Simulation summary

crystal  space group  case  theory  DMFT resistivity in the paramagnetic state at 600 K [uOhm cm]
V6O13  C2/m  double counting: fixed, bands: r2scan, kelvin: 600  r²SCAN+DMFT at 600 K with a fixed double counting, paramagnetic, with an assumed rate for phonons  571